Crystal & Symmetry & Functional & Result \\
\hline
F$_6$KScTl$_2$ & Fm-3m, cubic & HSE06 & conventional cell volume 756.0 Å³; number of atoms in the cell 40 \\
marcasite-type OsP2 & Pnnm & PET-MAD-S 1.6+D3(BJ) (machine-learned potential) & volume of the unit cell (Z = 2) 86.78 Å³ \\
F$_{48}$MoS$_7$ & Im-3m, cubic & rev-vdW-DF2 & volume of the conventional unit cell (Z = 2) 1683 Å³ \\
CoNi3Si8 & Pm-3m & SevenNet-l3i5 (machine-learned potential) & conventional cell volume 157.9 Å³; number of atoms in the cell 12 \\